Computed values

At the r2SCAN level, PtScF6 (P-1) shows a magnetic moment of 0.0 μB per atom. According to r²SCAN+U, Li2CdFeCl6 (P1) has a magnetic moment of 0.0 μB per atom. According to r2SCAN, Ni2Pt5Fe3 (P2/m) has a magnetic moment of 1.3 μB per atom. According to r²SCAN+U+rVV10, CrIn2F6 (C2/m) has a magnetic moment of 0.0 μB per atom. At the r2SCAN level, FeTe (P2/c) shows a magnetic moment of 0.0 μB per atom. According to optB86b-vdW, ZnY2Te (R-3m) has a magnetic moment of 0.0 μB per atom. At the r²SCAN+U+rVV10 level, W2Tl3Cl9 (P6_3/mmc) shows a magnetic moment of 0.0 μB per atom. At the r²SCAN+SOC level, CuCo3 (P4/mmm) shows a magnetic moment of 1.4 μB per atom. At the r²SCAN+U+rVV10 level, Mo2CaO4 (Fd-3m) shows a magnetic moment of 0.0 μB per atom. According to r2SCAN, AuPd2Ti2 (Cmcm) (remark: the magnetic order is undecided) has a magnetic moment of 0.0 μB per atom. According to r²SCAN+rVV10, ZnHfP (Pm) has a magnetic moment of 0.0 μB per atom. According to r2SCAN, Ti2MnO5 (C2/c) has a magnetic moment of 0.0 μB per atom. At the r2SCAN level, LaNi2Pt (R-3m) shows a magnetic moment of 0.0 μB per atom. According to r2SCAN, MnCuKSe3 (P2_1/m) has a magnetic moment of 0.5 μB per atom. According to r2SCAN, PuSrGe (P4/nmm) has a magnetic moment of 2.0 μB per atom. At the r²SCAN+U level, Bi2MgCrO6 (P-1) shows a magnetic moment of 0.2 μB per atom.